Computed values

[r2SCAN] MnPS3 (P21/c): electron effective mass for density of states calculations = 3.0 m0, effective density of states at the conduction band edge at 300 K = 1.3e+20 per cm³, energy difference from the first conduction band to the next with the same spin = 0.09 eV, effective hole mass = 3.3 m0, hole DOS mass mdh = 4.0 m0, VB effective density of states at 300 K = 2e+20 per cm³
[r2SCAN+rVV10] C4H12N14O2 (P2_1/c): electron effective mass for density of states calculations = 12 m0, effective density of states at the conduction band edge at 300 K = 9.9e+20 per cm³, CB1–CB2 separation = 0.00 eV, effective hole mass = 27 m0, hole DOS mass mdh = 15 m0, VB effective density of states at 300 K = 1.5e+21 per cm³
[r2SCAN+U] La2MgNiO6 (R-3): electron effective mass for density of states calculations = 2.8 m0, effective density of states at the conduction band edge at 300 K = 1.2e+20 per cm³, CB1–CB2 separation = 0.69 eV, effective hole mass = 2.7 m0, hole DOS mass mdh = 2.9 m0, VB effective density of states at 300 K = 1.2e+20 per cm³
[r2SCAN+rVV10] RbCeAuS3 (Cmcm): electron effective mass for density of states calculations = 33 m0, effective density of states at the conduction band edge at 300 K = 4.7e+21 per cm³, CB1–CB2 separation = 0.00 eV, effective hole mass = 1.6 m0, hole DOS mass mdh = 3.2 m0, VB effective density of states at 300 K = 1.4e+20 per cm³